Simulation summary

- La2S2Te (Immm): r²SCAN unit cell volume 362.1 Å³, number of atoms in the cell 10
- cubic tungstia: r²SCAN unit cell volume (4 atoms) 55.21 Å³
- Ag3Ca2 (P-3m1): r2SCAN+SOC unit cell volume (Z = 1) 130.7 Å³
- MgCd3Te4 (Pm-3m): PET-OMat-S (machine-learned potential) unit cell volume 227.2 Å³, number of formula units Z 1, volume per atom 28.41 Å³
- In2B3Sb5 (R3m): PET-MAD-S 1.6 (machine-learned potential) unit cell volume (hexagonal axes) 725.7 Å³, number of atoms in the cell 30
- NbSe2 (niobium(IV) selenide) (P63/mmc): PBE+D3(BJ) unit cell volume (6 atoms) 127.0 Å³, volume per atom 21.17 Å³
- K2ZrWO6 (P4/mmm): PET-MAD-S 1.6 (machine-learned potential) unit cell volume (10 atoms) 133.4 Å³, volume per atom 13.34 Å³
- Fe2Rb4O5 (C2/c): r2SCAN+U unit cell volume (44 atoms) 877.4 Å³, volume per atom 19.94 Å³